Mo₄W₄V (Fmmm, no. 69) | r²SCAN | absorption cross section per unit volume of a small sphere in water from 400 to 700 nm: 10 μm²/μm³ | absorption cross section per unit volume of a small sphere in water from 700 to 1350 nm: 4.3 μm²/μm³
IrFe₃ (Pmmn, no. 59) | r²SCAN | plasma frequency ω_p: 3.21 eV | v_F,rms: 2.69 ×10⁵ m/s | ρ_0λ product: 13.6 ×10⁻¹⁶ Ω m² | minimum plasma energy ħω_p: 2.55 eV | maximum plasma frequency: 3.66 eV | electrical resistivity times electron mean free path (ρ·λ) for transport along the best axis: 10.2 ×10⁻¹⁶ Ω m²
LaAuO2 (P63/mmc) | r²SCAN | mean Bader charge on lanthanum atoms: 2.16 e | mean Bader charge on gold atoms: 0.30 e | mean Bader charge on oxygen atoms: -1.23 e
Sc2Mn3Fe (Cmcm) | r²SCAN | average volume per atom: 16.0 Å3/atom